Simulation summary

We ran r2SCAN+rVV10 on La2AsTe [R-3m] and found that its plasma frequency is 3.58 eV, its rms band velocity at the Fermi level is 5.86 ×10⁵ m/s, its ρλ is 23.4 ×10⁻¹⁶ Ω m², its ω_p,min is 3.23 eV, its maximum plasma frequency is 3.74 eV and its resistivity scaling figure of merit ρλ for the best axis is 21.7 ×10⁻¹⁶ Ω m².

We ran DFT-r2SCAN on Fe3Ni7 [C2/m] and found that its plasma frequency is 6.08 eV, its rms band velocity at the Fermi level is 5.26 ×10⁵ m/s, its ρλ is 10.1 ×10⁻¹⁶ Ω m², its ω_p,min is 5.90 eV, its maximum plasma frequency is 6.28 eV and its resistivity scaling figure of merit ρλ for the best axis is 8.93 ×10⁻¹⁶ Ω m².

We ran DFT-r2SCAN on TiCuSn [I4/mmm] and found that its plasma frequency is 3.35 eV, its rms band velocity at the Fermi level is 4.35 ×10⁵ m/s, its ρλ is 19.9 ×10⁻¹⁶ Ω m², its ω_p,min is 2.61 eV, its maximum plasma frequency is 3.67 eV and its resistivity scaling figure of merit ρλ for the best axis is 16.9 ×10⁻¹⁶ Ω m².

When La6Zn3Al [P2_1/m] is calculated with DFT-r2SCAN, the plasma frequency is 1.69 eV, the rms band velocity at the Fermi level is 1.89 ×10⁵ m/s, the ρλ is 35.6 ×10⁻¹⁶ Ω m², the ω_p,min is 1.53 eV, the maximum plasma frequency is 1.86 eV and the resistivity scaling figure of merit ρλ for the best axis is 29.6 ×10⁻¹⁶ Ω m².

We ran DFT-r2SCAN on ZrRuRhGa [F-43m] and found that its plasma frequency is 1.51 eV, its rms band velocity at the Fermi level is 4.24 ×10⁵ m/s and its ρλ is 99.6 ×10⁻¹⁶ Ω m².

We ran DFT-r2SCAN on HfTiPdCu [P4mm] and found that its plasma frequency is 4.15 eV, its rms band velocity at the Fermi level is 4.43 ×10⁵ m/s, its ρλ is 13.1 ×10⁻¹⁶ Ω m², its ω_p,min is 3.94 eV, its maximum plasma frequency is 4.25 eV and its resistivity scaling figure of merit ρλ for the best axis is 12.6 ×10⁻¹⁶ Ω m².

We ran DFT-r2SCAN on LaMg11Ni [C2/m] and found that its plasma frequency is 3.67 eV, its rms band velocity at the Fermi level is 4.79 ×10⁵ m/s, its ρλ is 19.2 ×10⁻¹⁶ Ω m², its ω_p,min is 3.26 eV, its maximum plasma frequency is 4.16 eV and its resistivity scaling figure of merit ρλ for the best axis is 16.7 ×10⁻¹⁶ Ω m².

When Zr4FeSi [P4/mcc] is calculated with DFT-r2SCAN, the plasma frequency is 2.43 eV, the rms band velocity at the Fermi level is 2.82 ×10⁵ m/s, the ρλ is 26.8 ×10⁻¹⁶ Ω m², the ω_p,min is 1.90 eV, the maximum plasma frequency is 3.24 eV and the resistivity scaling figure of merit ρλ for the best axis is 17.1 ×10⁻¹⁶ Ω m².

When Ta2SnB [P6_3/mmc] is calculated with DFT-r2SCAN, the plasma frequency is 4.98 eV, the rms band velocity at the Fermi level is 5.55 ×10⁵ m/s, the ρλ is 12.9 ×10⁻¹⁶ Ω m², the ω_p,min is 3.82 eV, the maximum plasma frequency is 5.47 eV and the resistivity scaling figure of merit ρλ for the best axis is 10.6 ×10⁻¹⁶ Ω m².

We ran DFT-r2SCAN on BaCa2Ag2 [Cmc21] and found that its plasma frequency is 2.53 eV, its rms band velocity at the Fermi level is 3.33 ×10⁵ m/s, its ρλ is 28.1 ×10⁻¹⁶ Ω m², its ω_p,min is 2.27 eV, its maximum plasma frequency is 2.66 eV and its resistivity scaling figure of merit ρλ for the best axis is 25.3 ×10⁻¹⁶ Ω m².

We ran r2SCAN+rVV10 on Pt5Bi8I3 [C2/m] and found that its plasma frequency is 2.21 eV, its rms band velocity at the Fermi level is 4.70 ×10⁵ m/s, its ρλ is 50.1 ×10⁻¹⁶ Ω m², its ω_p,min is 1.21 eV, its maximum plasma frequency is 3.22 eV and its resistivity scaling figure of merit ρλ for the best axis is 25.5 ×10⁻¹⁶ Ω m².

We ran DFT-r2SCAN on La2Pd6AlB [R-3m] and found that its plasma frequency is 2.89 eV, its rms band velocity at the Fermi level is 4.10 ×10⁵ m/s, its ρλ is 26.7 ×10⁻¹⁶ Ω m², its ω_p,min is 2.73 eV, its maximum plasma frequency is 3.18 eV and its resistivity scaling figure of merit ρλ for the best axis is 21.7 ×10⁻¹⁶ Ω m².

We ran DFT-r2SCAN on FeNi3Pd6 [P2_1/m] and found that its plasma frequency is 4.60 eV, its rms band velocity at the Fermi level is 3.92 ×10⁵ m/s, its ρλ is 14.5 ×10⁻¹⁶ Ω m², its ω_p,min is 4.46 eV, its maximum plasma frequency is 4.71 eV and its resistivity scaling figure of merit ρλ for the best axis is 14.0 ×10⁻¹⁶ Ω m².

We ran DFT-r2SCAN on Ag2Ga2Bi [P4/mbm] and found that its plasma frequency is 6.50 eV, its rms band velocity at the Fermi level is 9.35 ×10⁵ m/s, its ρλ is 11.5 ×10⁻¹⁶ Ω m², its ω_p,min is 6.05 eV, its maximum plasma frequency is 7.31 eV and its resistivity scaling figure of merit ρλ for the best axis is 9.64 ×10⁻¹⁶ Ω m².

We ran DFT-r2SCAN on MnRhP2 [Pmc21] and found that its plasma frequency is 2.55 eV, its rms band velocity at the Fermi level is 2.97 ×10⁵ m/s, its ρλ is 24.3 ×10⁻¹⁶ Ω m², its ω_p,min is 2.21 eV, its maximum plasma frequency is 2.84 eV and its resistivity scaling figure of merit ρλ for the best axis is 20.1 ×10⁻¹⁶ Ω m².

We ran DFT-r2SCAN on SrCu2Sn2 [C2/m] and found that its plasma frequency is 4.86 eV, its rms band velocity at the Fermi level is 7.38 ×10⁵ m/s, its ρλ is 15.9 ×10⁻¹⁶ Ω m², its ω_p,min is 4.06 eV, its maximum plasma frequency is 5.34 eV and its resistivity scaling figure of merit ρλ for the best axis is 13.9 ×10⁻¹⁶ Ω m².

We ran DFT-r2SCAN on Hf3GeAs2 [Immm] and found that its plasma frequency is 5.49 eV, its rms band velocity at the Fermi level is 7.68 ×10⁵ m/s, its ρλ is 12.9 ×10⁻¹⁶ Ω m², its ω_p,min is 5.25 eV, its maximum plasma frequency is 5.77 eV and its resistivity scaling figure of merit ρλ for the best axis is 12.2 ×10⁻¹⁶ Ω m².

When Gd2Co12P7 [P-6] is calculated with DFT-r2SCAN, the plasma frequency is 1.41 eV, the rms band velocity at the Fermi level is 1.63 ×10⁵ m/s, the ρλ is 46.8 ×10⁻¹⁶ Ω m², the ω_p,min is 1.36 eV, the maximum plasma frequency is 1.49 eV and the resistivity scaling figure of merit ρλ for the best axis is 39.7 ×10⁻¹⁶ Ω m².

When WFePt4 [P4/mmm] is calculated with DFT-r2SCAN, the plasma frequency is 6.00 eV, the rms band velocity at the Fermi level is 5.97 ×10⁵ m/s, the ρλ is 8.82 ×10⁻¹⁶ Ω m², the ω_p,min is 2.35 eV, the maximum plasma frequency is 7.16 eV and the resistivity scaling figure of merit ρλ for the best axis is 6.25 ×10⁻¹⁶ Ω m².

When HfTiAuIn [P4mm] is calculated with DFT-r2SCAN, the plasma frequency is 4.35 eV, the rms band velocity at the Fermi level is 4.48 ×10⁵ m/s, the ρλ is 12.3 ×10⁻¹⁶ Ω m², the ω_p,min is 3.32 eV, the maximum plasma frequency is 4.79 eV and the resistivity scaling figure of merit ρλ for the best axis is 10.2 ×10⁻¹⁶ Ω m².

When Ni3Cu3Al2 [Pmmm] is calculated with DFT-r2SCAN, the plasma frequency is 4.61 eV, the rms band velocity at the Fermi level is 5.55 ×10⁵ m/s, the ρλ is 14.0 ×10⁻¹⁶ Ω m², the ω_p,min is 3.59 eV, the maximum plasma frequency is 5.19 eV and the resistivity scaling figure of merit ρλ for the best axis is 11.3 ×10⁻¹⁶ Ω m².

When La4RuN [C2/m] is calculated with r2SCAN+rVV10, the plasma frequency is 2.30 eV, the rms band velocity at the Fermi level is 3.04 ×10⁵ m/s, the ρλ is 30.1 ×10⁻¹⁶ Ω m², the ω_p,min is 2.05 eV, the maximum plasma frequency is 2.44 eV and the resistivity scaling figure of merit ρλ for the best axis is 27.3 ×10⁻¹⁶ Ω m².

When Zr5Sb4 [P63/mcm] is calculated with DFT-r2SCAN, the plasma frequency is 3.08 eV, the rms band velocity at the Fermi level is 3.20 ×10⁵ m/s, the ρλ is 19.4 ×10⁻¹⁶ Ω m², the ω_p,min is 2.49 eV, the maximum plasma frequency is 4.00 eV and the resistivity scaling figure of merit ρλ for the best axis is 12.8 ×10⁻¹⁶ Ω m².

When GdCdGa [P-62m] is calculated with DFT-r2SCAN, the plasma frequency is 1.14 eV, the rms band velocity at the Fermi level is 3.02 ×10⁵ m/s, the ρλ is 123 ×10⁻¹⁶ Ω m², the ω_p,min is 0.74 eV, the maximum plasma frequency is 1.67 eV and the resistivity scaling figure of merit ρλ for the best axis is 62.7 ×10⁻¹⁶ Ω m².

We ran r2SCAN+rVV10 on NaBaAs2 [Pnma] and found that its plasma frequency is 3.87 eV, its rms band velocity at the Fermi level is 8.26 ×10⁵ m/s, its ρλ is 33.3 ×10⁻¹⁶ Ω m², its ω_p,min is 0.76 eV, its maximum plasma frequency is 6.59 eV and its resistivity scaling figure of merit ρλ for the best axis is 12.4 ×10⁻¹⁶ Ω m².

We ran DFT-r2SCAN on LaPdCuGe2 [I-4m2] and found that its plasma frequency is 5.42 eV, its rms band velocity at the Fermi level is 7.69 ×10⁵ m/s, its ρλ is 13.3 ×10⁻¹⁶ Ω m², its ω_p,min is 4.84 eV, its maximum plasma frequency is 6.43 eV and its resistivity scaling figure of merit ρλ for the best axis is 9.67 ×10⁻¹⁶ Ω m².

When UHfSe4 [C2/m] is calculated with r2SCAN+rVV10, the plasma frequency is 1.38 eV, the rms band velocity at the Fermi level is 2.41 ×10⁵ m/s, the ρλ is 71.1 ×10⁻¹⁶ Ω m², the ω_p,min is 0.17 eV, the maximum plasma frequency is 1.96 eV and the resistivity scaling figure of merit ρλ for the best axis is 40.1 ×10⁻¹⁶ Ω m².

When La2RhGe2 [C2/m] is calculated with DFT-r2SCAN, the plasma frequency is 2.58 eV, the rms band velocity at the Fermi level is 3.10 ×10⁵ m/s, the ρλ is 25.3 ×10⁻¹⁶ Ω m², the ω_p,min is 1.79 eV, the maximum plasma frequency is 3.06 eV and the resistivity scaling figure of merit ρλ for the best axis is 20.3 ×10⁻¹⁶ Ω m².

When Ca2MgZn3Al4 [P-4m2] is calculated with DFT-r2SCAN, the plasma frequency is 5.40 eV, the rms band velocity at the Fermi level is 7.78 ×10⁵ m/s, the ρλ is 13.9 ×10⁻¹⁶ Ω m², the ω_p,min is 3.53 eV, the maximum plasma frequency is 6.13 eV and the resistivity scaling figure of merit ρλ for the best axis is 11.0 ×10⁻¹⁶ Ω m².

When NiPt2 [C2/m] is calculated with DFT-r2SCAN, the plasma frequency is 4.64 eV, the rms band velocity at the Fermi level is 3.93 ×10⁵ m/s, the ρλ is 10.4 ×10⁻¹⁶ Ω m², the ω_p,min is 2.85 eV, the maximum plasma frequency is 6.39 eV and the resistivity scaling figure of merit ρλ for the best axis is 5.99 ×10⁻¹⁶ Ω m².

We ran r2SCAN+rVV10 on NiPtS4 [C2/m] and found that its plasma frequency is 1.76 eV, its rms band velocity at the Fermi level is 2.95 ×10⁵ m/s, its ρλ is 49.0 ×10⁻¹⁶ Ω m², its ω_p,min is 1.29 eV, its maximum plasma frequency is 1.97 eV and its resistivity scaling figure of merit ρλ for the best axis is 39.3 ×10⁻¹⁶ Ω m².

We ran DFT-r2SCAN on Mg2NiRhP2 [Ibam] and found that its plasma frequency is 2.91 eV, its rms band velocity at the Fermi level is 3.26 ×10⁵ m/s, its ρλ is 21.1 ×10⁻¹⁶ Ω m², its ω_p,min is 2.48 eV, its maximum plasma frequency is 3.26 eV and its resistivity scaling figure of merit ρλ for the best axis is 17.4 ×10⁻¹⁶ Ω m².